r²SCAN with HSE06 band edges run on ordered Ga0.5Al0.5P [P-4m2, No. 115], Mg atom occupying an Al lattice site (Mg_Al) finished: transition level above valence band (0/-1) = 0.06 eV, transition level below conduction band (0/-1) = 2.23 eV
r²SCAN run on Nb4Ru2Mo3 [P-3m1, No. 164] finished: computed band gap = 0.00 eV
GGA-PBEsol run on CoNiAs [F-43m, No. 216] finished: energy of formation = -0.21 eV per atom
GGA-PBEsol run on NbRh2Zn [P4/mmm] finished: lowest optical phonon at the zone centre (negative if imaginary) = 125.3 cm⁻¹